La2MoO6 (space group #68) / PET-OMat-S (machine-learned potential) / lowest optical-branch frequency at the BZ center (negative for an imaginary mode) 69.57 cm⁻¹
CsCuSe (space group #63), +2.4% [100] uniaxial strain / GGA-PBEsol / lowest optical-branch frequency at the BZ center (negative for an imaginary mode) 20.88 cm⁻¹ / relative permittivity εr (electronic contribution, averaged over directions) 4.566 / orientationally averaged refractive index in the long-wavelength limit 2.137
TiS3 (space group #63), biaxially strained by -0.75% in the (010) plane / DFT-LDA / lowest optical-branch frequency at the BZ center (negative for an imaginary mode) 48.19 cm⁻¹
Cd4LaY (space group #216) / PET-OMAD-S (machine-learned potential) / lowest optical-branch frequency at the BZ center (negative for an imaginary mode) 58.66 cm⁻¹
Sr4As2ClBr (space group P2/m), +1% biaxial strain in the (100) plane / r²SCAN / lowest optical-branch frequency at the BZ center (negative for an imaginary mode) 49.94 cm⁻¹ / relative permittivity εr (electronic contribution, averaged over directions) 5.031 / orientationally averaged refractive index in the long-wavelength limit 2.243
ZnCd4S2Te3 (space group #160) / GGA-PBEsol / lowest optical-branch frequency at the BZ center (negative for an imaginary mode) 21.93 cm⁻¹
TiNbSi (space group #129) / HSE / lowest optical-branch frequency at the BZ center (negative for an imaginary mode) 143.9 cm⁻¹
Fr2Ga2As2O (space group #12) / r2SCAN+D3(BJ) / lowest optical-branch frequency at the BZ center (negative for an imaginary mode) 39.69 cm⁻¹
Cu3Co4Ge2 (space group #164) / GGA-PBEsol / lowest optical-branch frequency at the BZ center (negative for an imaginary mode) 96.75 cm⁻¹
Ti2IrAg (space group #123), same cell size and shape as Sc2IrAg / HSE / lowest optical-branch frequency at the BZ center (negative for an imaginary mode) -74.12 cm⁻¹
Zr2TiAu (space group #123), +1.6% (100) biaxial strain, out-of-plane dimension fixed / EAM (force field) / lowest optical-branch frequency at the BZ center (negative for an imaginary mode) 63.37 cm⁻¹
LaMoN3 (space group #63) / GGA-PBEsol / lowest optical-branch frequency at the BZ center (negative for an imaginary mode) 79.46 cm⁻¹
Cs2TlInCl4 (space group #10), same cell size and shape as Cs2TlInBr4 / r²SCAN / lowest optical-branch frequency at the BZ center (negative for an imaginary mode) -46.47 cm⁻¹
Re3Si4 (space group #139), 16 GPa / GGA-PBEsol / lowest optical-branch frequency at the BZ center (negative for an imaginary mode) 84.68 cm⁻¹
CSe (space group #62), 1 GPa / HSE06+D3 / lowest optical-branch frequency at the BZ center (negative for an imaginary mode) -29.51 cm⁻¹
Y3LiCu2 (space group P4/mmm) / PET-MAD-S 1.6 (machine-learned potential) / lowest optical-branch frequency at the BZ center (negative for an imaginary mode) 63.05 cm⁻¹